First-principles data

Calculations on MnSnSb (Fddd) with r2SCAN yield a magnetization of 0.58 T and a spin polarisation at the Fermi level of -23 %.
Calculations on Cs2CaPuBr6 (Fm-3m) with r2SCAN+U yield a magnetization of 0.18 T.
With r2SCAN, we obtain for V2CrTe4 (Cm, #8) a magnetization of 0.54 T and a spin polarisation at the Fermi level of 95 %.
With r2SCAN+rVV10, we obtain for Na3CeNp2Te6 (C2/m) a magnetization of 0.27 T.